Computed values

Hg3Ta2O2F8 [P21/c] was studied in r²SCAN+rVV10, where its magnetic moment equals 0.00 μB per formula unit.
CaLaGa3O7 [Cmm2] was studied in r2SCAN, where its magnetic moment equals 0.00 μB per formula unit.
orthorhombic Ca3HgO4 [Pmmn] was studied in HSE06, where its magnetic moment equals 0.00 μB per formula unit.
Within vdW-DF-cx, Be4TeSe3 [R3m] is found to have a magnetic moment of 0.00 μB per formula unit.